Computed values

Task: estimate the r2SCAN meta-GGA result for PaV3O6 (space group R3).
Answer: cell volume (hexagonal axes) 346.2 Å³, number of atoms in the cell 30 and volume per atom 11.54 Å³

Task: estimate the DFT-LDA result for AlGe2S5Sb (space group P3m1).
Answer: unit-cell volume 173.8 Å³, number of formula units Z 1 and volume per atom 19.31 Å³

Q: What does r2SCAN meta-GGA give for AsBa4BrCl4 (space group Cm)?
A: The unit cell volume is 746.4 Å³ and the number of atoms in the cell is 20.

Task: estimate the BLYP result for CInZr2 MAX phase.
Answer: cell volume 154.0 Å³ and number of formula units Z 2

Q: What does DFT (PBEsol) give for AlAs5In4 (space group Cm)?
A: The volume of the unit cell is 541.0 Å³, the number of formula units Z is 2 and the volume per atom is 27.05 Å³.

Q: What does HSEsol give for Be8MoP16Si3Sn4 (space group I-4)?
A: The unit cell volume is 1153 Å³ and the number of atoms in the cell is 64.

Q: What does SevenNet-0 (machine-learned potential) give for bcc V?
A: The volume of the conventional unit cell (2 atoms) is 26.97 Å³.

Task: estimate the HSE06 hybrid DFT result for Ba2O6PbW (space group C2/m).
Answer: volume of the conventional unit cell (Z = 2) 322.0 Å³